MACE-MPA-0+D3(BJ) (machine-learned potential) gives CuBiSeCl$_2$ (space group Cmcm) a cell volume V (Z = 4) of 455.1 Å³ and a volume per atom of 22.76 Å³.

r²SCAN gives MgHgTe$_2$ (space group Fd$\bar{3}$m) a cell volume V of 1775 Å³ and a number of formula units Z of 16.

r²SCAN predicts that Ba2NiSi3 (space group P-62m) has a cell volume V of 439.6 Å³ and a number of formula units Z of 3.

SCAN+rVV10 gives NbPdGe (space group P$\bar{6}$m2) a cell volume V of 46.48 Å³ and a number of atoms in the cell of 3.

PET-OMat-S (machine-learned potential) predicts that CaCuAl (space group I4/mmm) has a cell volume V of 260.6 Å³ and a number of formula units Z of 4.

r2SCAN+rVV10 gives KBa(CO$_3$)F (space group P$\bar{6}$m2) a cell volume V (7 atoms) of 128.6 Å³ and a volume per atom of 18.37 Å³.

HSE06 gives ZnTa$_4$In$_5$ (space group P4/mmm) a cell volume V (Z = 1) of 195.6 Å³.

LDA gives Hg$_6$SSe$_5$ (space group Cm) a cell volume V of 661.4 Å³, a number of atoms in the cell of 24 and a volume per atom of 27.56 Å³.

r²SCAN predicts that orthorhombic BaSi$_2$ (space group Pnma) has a cell volume V of 706.6 Å³ and a number of formula units Z of 8.

LDA gives Pd$_9$CdIn$_2$ (space group P$\bar{3}$m1) a cell volume V of 182.6 Å³ and a number of formula units Z of 1.

GGA-PBEsol predicts that Ti$_3$Ir (space group Immm) has a cell volume V of 121.4 Å³, a number of atoms in the cell of 8 and a volume per atom of 15.17 Å³.

vdW-DF2 gives MgSr$_2$Zn (space group P4/mmm) a cell volume V of 137.8 Å³, a number of atoms in the cell of 4 and a volume per atom of 34.45 Å³.